According to r²SCAN with HSE06 band edges, Sb on Te's site in SnTe3O8 in Ia-3 has a unpaired electrons (charge +1) of 0.00, a unpaired electrons (charge 0) of 1 and a unpaired electrons (charge -1) of 0.00.
At the r²SCAN with HSE06 band edges level, N on O's site in AgSO3F in P21 (site 2a at 0.06 0.27 0.75) (remark: further charges may be stable) shows a unpaired electrons (charge 0) of 1 and a unpaired electrons (charge -1) of 0.00.
According to r²SCAN+rVV10 with HSE06 band edges, the Mg$_{\mathrm{Y}}$ defect in Sc1 Se3 Y1 in #12 (remark: further charges may be stable) has a unpaired electrons (charge 0) of 1 and a unpaired electrons (charge -1) of 0.00.
According to r²SCAN with HSE06 band edges, Bi vacancy in Bi2Te2O5(TeO3)2 in P21/c (site 4e at 0.14 0.12 0.08) has a unpaired electrons (charge +2) of 1, a unpaired electrons (charge +1) of 0.00, a unpaired electrons (charge -1) of 0.00 and a unpaired electrons (charge -3) of 0.00.
At the r²SCAN with HSE06 band edges level, the H$_{\mathrm{i}}$ defect in Nb3 Sb2 Te5 in #217 shows a unpaired electrons (charge +1) of 0.00 and a unpaired electrons (charge 0) of 1.
At the r²SCAN with HSE06 band edges level, the V$_{\mathrm{Al}}$ defect in Al1 Ga1 O4 Zn1 in #74 shows a unpaired electrons (charge -2) of 1 and a unpaired electrons (charge -3) of 0.00.
At the r²SCAN with HSE06 band edges level, the N$_{\mathrm{O}}$ defect in K1 Na2 O9 P3 in #2 (site 2i at 0.15 0.87 0.35) shows a unpaired electrons (charge 0) of 1 and a unpaired electrons (charge -1) of 0.00.
According to r²SCAN with HSE06 band edges, the H$_{\mathrm{i}}$ defect in scheelite-type lutetium vanadate in #88 has a unpaired electrons (charge +1) of 0.00 and a unpaired electrons (charge 0) of 1.